Computed values

Q: What does PBEsol give for LaH3 (space group P6_3/mmc)?
A: The volume of the unit cell (8 atoms) is 95.15 Å³.

Q: What does r2SCAN give for TaIrO4 (space group I4_1md)?
A: The volume of the unit cell is 272.5 Å³, the number of formula units Z is 4 and the volume per atom is 11.35 Å³.

Q: What does LDA give for Al2NP (space group P3m1)?
A: The volume of the unit cell (4 atoms) is 58.32 Å³.

Q: What does PBEsol give for PdNi11V2Ca2 (space group I4/mmm)?
A: The volume of the unit cell is 395.4 Å³ and the number of formula units Z is 2.

Task: estimate the PBEsol result for Al2InP3 (space group I-4m2).
Answer: volume of the unit cell (12 atoms) 263.7 Å³ and volume per atom 21.97 Å³

Q: What does HSE06 give for La3MgGaS7 (space group P63)?
A: The volume of the unit cell is 553.7 Å³, the number of atoms in the cell is 24 and the volume per atom is 23.07 Å³.

Q: What does r2SCAN give for CaOHCl (space group P6_3mc)?
A: The volume of the unit cell (Z = 2) is 127.0 Å³.

Task: estimate the HSE06+D3 result for Cs5AsSe4 (space group P2_1).
Answer: volume of the unit cell 767.6 Å³ and number of atoms in the cell 20